Crystal	Space group	Functional	Distance from lanthanum to the closest atom in its first coordination shell [Å]	Distance from La to its farthest first-shell neighbor [Å]
Sn$_8$Rh$_4$LaCa$_3$	Cm	r²SCAN	3.044	3.568